NiBr$_2$ (nickel bromide) (R$\bar{3}$m), for T = 300 K by r2SCAN+U+rVV10 -> frequency below which heat is carried in 100 nm grains (50%) 75 cm-1, frequency below which heat is carried in 100 nm grains (90%) 121 cm-1
spinel ZnCr$_2$O$_4$ (100) with a cubic Ir (100) overlayer by r2SCAN+rVV10 -> shortest distance across 1.99 Å, interface dipole 0.58 eV